Computed values

r2SCAN+D3(BJ) gives HfSSe (C2/m) a mean bond length between the Hf site and its 6 nearest neighbours of 2.604 Å.